Simulation summary

Formula, Space group, Theory, Average distance between Ge and its 4 nearest neighbours [Å], Average distance between Sn and its 4 nearest neighbours [Å]
SnGe3Si3C, Pm, r2SCAN, 2.376, 2.474